formula  space group  expt.  functional  result
Zr3Os3Si2B  P-62m  -  DFT-r2SCAN  crystal density 11.19 g/cm^3; formation energy ΔE_cp relative to the most competing phases 37 meV atom⁻¹; cohesive energy of the solid 7.15 eV/atom; DOS at the Fermi level 0.38 per eV per atom
LaYSiI2  C2/m  -  r2SCAN+rVV10  crystal density 5.19 g/cm^3; formation energy ΔE_cp relative to the most competing phases 101 meV atom⁻¹; cohesive energy of the solid 4.55 eV/atom; DOS at the Fermi level 0.53 per eV per atom
IrVO4 (iridium vanadium oxide)  Pnc2  -  DFT-r2SCAN  crystal density 8.39 g/cm^3; formation energy ΔE_cp relative to the most competing phases 41 meV atom⁻¹; cohesive energy of the solid 5.62 eV/atom
ThSnF6 (thorium tin fluoride)  P2  -  DFT-r2SCAN  crystal density 5.78 g/cm^3; cohesive energy of the solid 5.43 eV/atom
Li2CrMn3As3 (lithium chromium manganese arsenide)  C2/m  -  DFT-r2SCAN  crystal density 4.67 g/cm^3; cohesive energy of the solid 3.32 eV/atom
Na3GdH6 (sodium gadolinium hydride)  P21/c  -  r2SCAN+rVV10  crystal density 2.61 g/cm^3; formation energy ΔE_cp relative to the most competing phases 192 meV atom⁻¹; cohesive energy of the solid 2.44 eV/atom
KLaHgSe3 (potassium lanthanum mercury selenide)  R3m  -  r2SCAN+rVV10  crystal density 5.52 g/cm^3; cohesive energy of the solid 3.77 eV/atom
CaPbMn2O6 (calcium lead manganese oxide)  Pmn21  -  r2SCAN+U  crystal density 6.81 g/cm^3; formation energy ΔE_cp relative to the most competing phases 89 meV atom⁻¹; DOS at the Fermi level 0.23 per eV per atom
Zr5Os  C2/m  -  DFT-r2SCAN  crystal density 8.42 g/cm^3; formation energy ΔE_cp relative to the most competing phases 35 meV atom⁻¹; cohesive energy of the solid 6.27 eV/atom; DOS at the Fermi level 1.17 per eV per atom
KOCN  Ima2  -  DFT-r2SCAN  crystal density 2.11 g/cm^3; cohesive energy of the solid 5.11 eV/atom
intermetallic SrSn  Cmcm  density = 5.02 g/cm³ (CrB type, X-ray diffraction)  r2SCAN+rVV10  crystal density 4.99 g/cm^3; formation energy ΔE_cp relative to the most competing phases -76 meV atom⁻¹; cohesive energy of the solid 3.52 eV/atom; DOS at the Fermi level 0.38 per eV per atom
AgPdZr2F11  C2/m  -  DFT-r2SCAN  crystal density 4.32 g/cm^3; formation energy ΔE_cp relative to the most competing phases 21 meV atom⁻¹; cohesive energy of the solid 4.99 eV/atom
TlBiSeI2  P21/m  -  rev-vdW-DF2  crystal density 6.60 g/cm^3
NaOH·2H2O  Pmm2  -  DFT-r2SCAN  crystal density 1.64 g/cm^3; formation energy ΔE_cp relative to the most competing phases 27 meV atom⁻¹; cohesive energy of the solid 3.54 eV/atom
BiIn3O6 (bismuth indium oxide)  R3  -  DFT-r2SCAN  crystal density 7.95 g/cm^3; formation energy ΔE_cp relative to the most competing phases 58 meV atom⁻¹; cohesive energy of the solid 4.30 eV/atom
CaMgZr2N4 (calcium magnesium zirconium nitride)  R-3m  -  DFT-r2SCAN  crystal density 5.09 g/cm^3; formation energy ΔE_cp relative to the most competing phases 13 meV atom⁻¹; cohesive energy of the solid 5.97 eV/atom
SrSn3As4 (strontium tin arsenide)  R-3m  -  r2SCAN+rVV10  crystal density 6.22 g/cm^3; formation energy ΔE_cp relative to the most competing phases 63 meV atom⁻¹; cohesive energy of the solid 3.46 eV/atom; DOS at the Fermi level 0.19 per eV per atom
GdLuAl6  Fm-3m  -  DFT-r2SCAN  crystal density 5.50 g/cm^3; formation energy ΔE_cp relative to the most competing phases 22 meV atom⁻¹; cohesive energy of the solid 4.17 eV/atom; DOS at the Fermi level 0.27 per eV per atom
intermetallic CsMn2Bi2  C2/m  -  DFT-r2SCAN  crystal density 6.45 g/cm^3; formation energy ΔE_cp relative to the most competing phases -6 meV atom⁻¹; cohesive energy of the solid 2.60 eV/atom; DOS at the Fermi level 0.19 per eV per atom
LiPHF5  P4/n  -  DFT-r2SCAN  crystal density 2.18 g/cm^3; formation energy ΔE_cp relative to the most competing phases 32 meV atom⁻¹; cohesive energy of the solid 3.97 eV/atom
Mn3Cu3GeAs2  P-62m  -  DFT-PBE  crystal density 7.34 g/cm^3; formation energy ΔE_cp relative to the most competing phases 126 meV atom⁻¹; cohesive energy of the solid 3.56 eV/atom; DOS at the Fermi level 0.35 per eV per atom
Sr2GaTaO6 (strontium gallium tantalum oxide)  I4/m  -  DFT-r2SCAN  crystal density 7.07 g/cm^3; formation energy ΔE_cp relative to the most competing phases -35 meV atom⁻¹; cohesive energy of the solid 6.19 eV/atom
Li2CeBr4Cl2  C2/m  -  r2SCAN+rVV10  crystal density 3.71 g/cm^3; formation energy ΔE_cp relative to the most competing phases 22 meV atom⁻¹; cohesive energy of the solid 3.69 eV/atom
Li2FeBO4  I212121  -  r2SCAN+U  crystal density 3.25 g/cm^3; formation energy ΔE_cp relative to the most competing phases 115 meV atom⁻¹
AsBr3Cl14  R3  -  r2SCAN+D4  crystal density 2.62 g/cm^3
Ta3Pd2Si3 (tantalum palladium silicide)  Cmcm  -  DFT-PBE  crystal density 11.27 g/cm^3; formation energy ΔE_cp relative to the most competing phases 76 meV atom⁻¹; cohesive energy of the solid 6.25 eV/atom; DOS at the Fermi level 0.44 per eV per atom
cubic ZrC  -  density = 6730 kg/m³, cohesive energy = 7.93 eV per atom (NaCl type)  r2SCAN+rVV10  crystal density 6.59 g/cm^3; formation energy ΔE_cp relative to the most competing phases -70 meV atom⁻¹; cohesive energy of the solid 7.88 eV/atom; DOS at the Fermi level 0.13 per eV per atom
YZrSCl2  C2/m  -  DFT-r2SCAN  crystal density 3.95 g/cm^3; formation energy ΔE_cp relative to the most competing phases 234 meV atom⁻¹; cohesive energy of the solid 5.04 eV/atom
Ba2CrNpO6 (barium chromium neptunium oxide)  P4/mbm  -  DFT-r2SCAN  crystal density 7.64 g/cm^3; cohesive energy of the solid 5.96 eV/atom
LiNbO3 (lithium niobium oxide)  C2/c  LiNbO3 (R3c): density = 4.65 g/cm³ (congruent composition)  DFT-PBE  crystal density 4.09 g/cm^3; formation energy ΔE_cp relative to the most competing phases 29 meV atom⁻¹; cohesive energy of the solid 6.14 eV/atom
KAuTe (potassium gold telluride)  P63/mmc  -  DFT-r2SCAN  crystal density 6.42 g/cm^3; formation energy ΔE_cp relative to the most competing phases -49 meV atom⁻¹; cohesive energy of the solid 2.95 eV/atom
VBr4 (vanadium bromide)  P2/m  -  r2SCAN+rVV10  crystal density 4.48 g/cm^3; formation energy ΔE_cp relative to the most competing phases 2 meV atom⁻¹; cohesive energy of the solid 3.10 eV/atom